First-principles data

antifluorite sodium telluride / GW (G₀W₀@PBE) / theoretical electronic band gap 3.49 eV